Calculated properties

MgCd3Zn2S6 (space group P31m)
functional: GGA-PBEsol
volume of the conventional unit cell: 269.4 Å³
number of atoms in the cell: 12

Y4TiP5 (space group I4/m)
functional: OFR2
unit cell volume: 415.4 Å³
number of formula units Z: 2
volume per atom: 20.77 Å³

TaN (space group P-62m)
functional: r2SCAN+rVV10
volume of the conventional unit cell: 67.74 Å³
number of formula units Z: 3
volume per atom: 11.29 Å³

Ag2CdGeTe4 (space group I-42m)
functional: HSE06+D3
unit-cell volume: 489.6 Å³
number of formula units Z: 2

CaCu3Rh4O12 (space group Im-3)
functional: r²SCAN
unit-cell volume: 403.2 Å³
number of formula units Z: 2

Ag3Ge2 (space group Pmma)
functional: r²SCAN
unit cell volume (Z = 8): 786.0 Å³

Mg3ZnO4 (space group P4/mmm)
functional: DFT-LDA
conventional cell volume: 73.68 Å³
number of formula units Z: 1

YVSe4 (space group I4_1/a)
functional: GGA-PBEsol
unit cell volume (24 atoms): 580.9 Å³